When the v$_\text{O}$ defect in cubic Zn$_2$Ti$_3$O$_8$ (Wyck. 24e, frac. coords [0.11, 0.14, 0.39]) is calculated with r²SCAN with HSE06 band edges (remark: further charges may be stable), the (+2/0) level relative to the valence band maximum is 3.46 eV and the (+2/0) level's depth below the conduction band minimum is 0.95 eV.

We ran r²SCAN with HSE06 band edges on the Ge$_\text{B}$ defect in triclinic dimagnesium diborate (on the 2i (0.16, 0.12, 0.83) site) (remark: further charges may be stable) and found that its (+1/0) level relative to the valence band maximum is 3.72 eV, its (+1/0) level's depth below the conduction band minimum is 3.46 eV, its (0/-1) level relative to the valence band maximum is 3.80 eV and its (0/-1) level's depth below the conduction band minimum is 3.38 eV.

When interstitial H in Al2Ge2O7 (C2/c) is calculated with HSE06, the (+1/-1) level relative to the valence band maximum is 4.53 eV and the (+1/-1) level's depth below the conduction band minimum is 1.09 eV.

When the Nb$_\text{Zr}$ defect in non-crystalline Zr–O (33.3 at.% Zr and 66.7 at.% O) (mean across sites) is calculated with r2SCAN (remark: the same calculation in HSE06 failed its lab check; a learned potential made the glass), the (+1/0) level relative to the valence band maximum is 3.06 eV and the (0/-1) level relative to the valence band maximum is 3.64 eV.

We ran r²SCAN with HSE06 band edges on the C$_\text{As}$ defect in Zn$_2$Si$_2$SbAs$_3$ (C2) (Wyck. 2b, frac. coords. 0 0.76 0.5) and found that its (0/-1) level relative to the valence band maximum is 0.02 eV and its (0/-1) level's depth below the conduction band minimum is 1.36 eV.

When F vacancy in Lu(SeO3)F (P21/m) is calculated with DD-RSH-CAM (remark: further charges may be stable), the (+1/0) level relative to the valence band maximum is 5.39 eV, the (+1/0) level's depth below the conduction band minimum is 2.10 eV and the (0/-1) level relative to the valence band maximum is 6.96 eV.

We ran DD-RSH-CAM on the Pb$_\text{Bi}$ defect in BiSb$_3$O$_9$ (P2$_1$/m) and found that its (+1/0) level relative to the valence band maximum is 1.25 eV, its (+1/0) level's depth below the conduction band minimum is 3.51 eV, its (0/-1) level relative to the valence band maximum is 1.49 eV and its (0/-1) level's depth below the conduction band minimum is 3.26 eV.

We ran r²SCAN+rVV10 with HSE06 band edges on the F$_\text{Se}$ defect in Ba$_2$InSbSe$_5$ (Cmc2$_1$) (position 4a, x/a = 0, y/b = 0.28, z/c = 0.03) (remark: By its imaginary polar vibration the perfect crystal would distort at 0 K, and these numbers are for the undistorted form) and found that its (+1/0) level relative to the valence band maximum is 1.24 eV, its (+1/0) level's depth below the conduction band minimum is 0.24 eV, its (0/-1) level relative to the valence band maximum is 1.26 eV and its (0/-1) level's depth below the conduction band minimum is 0.21 eV.

We ran DD-RSH-CAM on the Zr$_\text{Sc}$ defect in spinel CdSc$_2$Se$_4$ and found that its (+1/0) level relative to the valence band maximum is 1.69 eV and its (+1/0) level's depth below the conduction band minimum is 0.01 eV.

We ran DD-RSH-CAM on the v$_\text{S}$ defect in InS (indium(II) sulfide) (Pnnm) and found that its (+2/0) level relative to the valence band maximum is 1.32 eV, its (+2/0) level's depth below the conduction band minimum is 1.08 eV, its (0/-1) level relative to the valence band maximum is 1.91 eV, its (0/-1) level's depth below the conduction band minimum is 0.50 eV, its (-1/-2) level relative to the valence band maximum is 2.09 eV and its (-1/-2) level's depth below the conduction band minimum is 0.32 eV.

When the Se$_\text{Te}$ defect in Rb$_2$Te$_3$ (Pnma) (Wyckoff site 4c, atomic coordinates 0.01, 0.25, 0.7) is calculated with HSE06, the (0/-2) level relative to the valence band maximum is 1.36 eV and the (0/-2) level's depth below the conduction band minimum is 0.03 eV.

When the v$_\text{Na}$ defect in NaZnP (P4/nmm) is calculated with HSE06, the (0/-1) level relative to the valence band maximum is 0.04 eV and the (0/-1) level's depth below the conduction band minimum is 1.73 eV.